1. Cu2Sc2Si3 (No. 63): r2SCAN meta-GGA volume per atom 15.3 Å3/atom
2. MgGeTeO6 (No. 163): r2SCAN+rVV10 shear elastic modulus 82 GPa, elastic modulus 208 GPa